First-principles data

- CsCrSn2Br8 (space group P-1): r2SCAN+U+rVV10 magnitude of the Cr spin magnetic moment with spin-orbit coupling 2.90 μB
- Rb2AgPuCl6 (space group I4/m): r2SCAN+U magnitude of the Pu spin magnetic moment with spin-orbit coupling 4.55 μB, net spin magnetisation including spin-orbit coupling 4.86 μB per formula unit
- Zr3Ti2Bi3 (space group P63/mcm): r²SCAN magnitude of the Zr spin magnetic moment with spin-orbit coupling 0.23 μB, net spin magnetisation including spin-orbit coupling 1.17 μB per formula unit
- Hf4Mn7Ge6 (space group Im-3m): r²SCAN magnitude of the Hf spin magnetic moment with spin-orbit coupling 0.21 μB, net spin magnetisation including spin-orbit coupling 12.97 μB per formula unit
- Ca2CoPt4Ge3 (space group P-4m2): r²SCAN magnitude of the Co spin magnetic moment with spin-orbit coupling 2.07 μB, net spin magnetisation including spin-orbit coupling 0.00 μB per formula unit
- Bi12MnO20 (space group C2): r2SCAN+U magnitude of the Mn spin magnetic moment with spin-orbit coupling 2.37 μB, net spin magnetisation including spin-orbit coupling 2.99 μB per formula unit
- MoCrPt14 (space group P4/mmm): r²SCAN magnitude of the Cr spin magnetic moment with spin-orbit coupling 3.02 μB
- Tl3Pu2O7 (space group Cmmm): r2SCAN+rVV10 magnitude of the Pu spin magnetic moment with spin-orbit coupling 2.15 μB
- RaNiF4 (space group Cmc21): r2SCAN+U magnitude of the Ni spin magnetic moment with spin-orbit coupling 1.72 μB
- ThCoAs (space group P-3m1): r²SCAN magnitude of the Co spin magnetic moment with spin-orbit coupling 0.48 μB
- LiTaMo2O6 (space group R3): r2SCAN+U magnitude of the Mo spin magnetic moment with spin-orbit coupling 1.73 μB
- CsAgNpCl6 (space group Imma): r2SCAN+U magnitude of the Np spin magnetic moment with spin-orbit coupling 2.72 μB, net spin magnetisation including spin-orbit coupling 2.88 μB per formula unit
- Sr3SnN (space group P6_3/mmc): r2SCAN+rVV10 magnitude of the Sn spin magnetic moment with spin-orbit coupling 0.00 μB, net spin magnetisation including spin-orbit coupling 0.00 μB per formula unit
- KTlTaBr6 (space group P-31c): r2SCAN+rVV10 magnitude of the Ta spin magnetic moment with spin-orbit coupling 0.60 μB, net spin magnetisation including spin-orbit coupling 0.97 μB per formula unit
- RaCeAgSe3 (space group Cmcm): r2SCAN+rVV10 magnitude of the Ce spin magnetic moment with spin-orbit coupling 1.01 μB
- NpNi4Hg (space group F-43m): r²SCAN magnitude of the Np spin magnetic moment with spin-orbit coupling 2.86 μB
- Ba3AgUS6 (space group R-3c): r2SCAN+rVV10 magnitude of the U spin magnetic moment with spin-orbit coupling 1.07 μB
- CsBa2NpO5 (space group Immm): r2SCAN+U magnitude of the Np spin magnetic moment with spin-orbit coupling 1.73 μB
- Cm(OH)2F (space group P21/m): r²SCAN abs(ms) on Cm (SOC) 6.35 μB
- Ra3USe7 (space group Imm2): r2SCAN+rVV10 magnitude of the U spin magnetic moment with spin-orbit coupling 1.86 μB
- Cu2MnPaO6 (space group P1): r2SCAN+U magnitude of the Cu spin magnetic moment with spin-orbit coupling 0.60 μB, magnitude of the Mn spin magnetic moment with spin-orbit coupling 3.33 μB
- TaCr2Pt8 (space group Immm): r²SCAN magnitude of the Cr spin magnetic moment with spin-orbit coupling 2.99 μB
- Sc3Zr3FeSb2 (space group P-62m): r²SCAN magnitude of the Sc spin magnetic moment with spin-orbit coupling 0.17 μB, magnitude of the Fe spin magnetic moment with spin-orbit coupling 2.42 μB, net spin magnetisation including spin-orbit coupling 1.30 μB per formula unit
- Ag3NpF8 (space group I4/mmm): r2SCAN+U magnitude of the Ag spin magnetic moment with spin-orbit coupling 0.18 μB, magnitude of the Np spin magnetic moment with spin-orbit coupling 2.36 μB, net spin magnetisation including spin-orbit coupling 1.95 μB per formula unit
- Rb2Y2PuS6 (space group C2/m): r2SCAN+rVV10 magnitude of the Pu spin magnetic moment with spin-orbit coupling 3.77 μB
- Eu2YbTaO6 (space group C2/m): r²SCAN magnitude of the Eu spin magnetic moment with spin-orbit coupling 6.55 μB, magnitude of the Yb spin magnetic moment with spin-orbit coupling 0.50 μB, net spin magnetisation including spin-orbit coupling 13.05 μB per formula unit
- RbTlRhCl6 (space group P312): r2SCAN+rVV10 magnitude of the Tl spin magnetic moment with spin-orbit coupling 0.23 μB
- CoSn2O5 (space group Cmcm): r2SCAN+U magnitude of the Co spin magnetic moment with spin-orbit coupling 2.55 μB
- Ca5FePb3 (space group P6_3/mcm): r²SCAN magnitude of the Fe spin magnetic moment with spin-orbit coupling 3.33 μB
- Rb2CuMnI6 (space group Cm): r2SCAN+U+rVV10 magnitude of the Cu spin magnetic moment with spin-orbit coupling 0.21 μB, magnitude of the Mn spin magnetic moment with spin-orbit coupling 4.41 μB, net spin magnetisation including spin-orbit coupling 4.07 μB per formula unit
- Li4FeWTe2O12 (space group P1): r2SCAN+U magnitude of the Fe spin magnetic moment with spin-orbit coupling 3.97 μB, magnitude of the W spin magnetic moment with spin-orbit coupling 0.38 μB
- LiPu2S3 (space group Immm): r²SCAN magnitude of the Pu spin magnetic moment with spin-orbit coupling 4.75 μB, net spin magnetisation including spin-orbit coupling 10.68 μB per formula unit